Formula, Symmetry, Theory, Remark, Result
Ta2N (ditantalum nitride), "P4_2/mnm, no. 136", r²SCAN, -, volume of the conventional unit cell (Z = 2) 81.06 Å³
Al5PAsSb3, "Imm2, no. 44", PET-OMAD-S (machine-learned potential), -, volume of the conventional unit cell 517.6 Å³; number of formula units Z 2
Cu2InGaO4, P-3m1, WC, -, cell volume 99.43 Å³; number of formula units Z 1
VGdO3, "Pnma, no. 62", r²SCAN, -, unit cell volume (Z = 4) 229.8 Å³
Bi2SnGa9, "P4/mmm, no. 123", PET-OMat-S (machine-learned potential), doubtful: it relaxed to a cell whose proportions differ from the given one's by over 8%, volume of the conventional unit cell (Z = 1) 275.7 Å³; volume per atom 22.97 Å³
Hf4Ru3Co, Pmmm, PET-OMat-S (machine-learned potential), -, unit-cell volume 134.2 Å³; number of atoms in the cell 8
ordered AgBr0.25Cl0.75, "Pm-3m, no. 221", GGA-PBE, -, cell volume V 182.2 Å³; number of atoms in the cell 8; volume per atom 22.78 Å³
AuBaF6, "P-1, no. 2", r²SCAN, -, volume of the conventional unit cell 117.4 Å³; number of formula units Z 1
Zn2Ag3Sc, "P6_3/mmc, no. 194", r²SCAN, -, cell volume V 206.6 Å³; number of formula units Z 2; volume per atom 17.21 Å³
ordered HfTe0.75Se1.25, "P3m1, no. 156", r²SCAN, -, volume of the unit cell (12 atoms) 347.6 Å³
LiSr2Ge2, C2/m, r²SCAN, -, cell volume V (Z = 4) 528.8 Å³; volume per atom 26.44 Å³
NiCoRu, "P2_1/m, no. 11", CHGNet 0.3.0 (machine-learned potential), -, conventional cell volume (Z = 2) 71.75 Å³
Mn9Mo4As, "P6_3/mmc, no. 194", GGA-PBE, -, unit cell volume 409.9 Å³; number of atoms in the cell 28; volume per atom 14.64 Å³
CoRu2Ta, "P4/mmm, no. 123", PET-OMat-S (machine-learned potential), -, unit-cell volume 55.68 Å³; number of atoms in the cell 4
ordered Zr2Al0.5Ga0.5, "I422, no. 97", r²SCAN, -, volume of the unit cell 247.9 Å³; number of atoms in the cell 12
InNiKF6, "Pna2_1, no. 33", r²SCAN+U, -, cell volume 524.2 Å³; number of atoms in the cell 36